Simulation summary

rock-salt calcium sulfide
functional: GGA-PBEsol
cell volume: 179.3 Å³
number of atoms in the cell: 8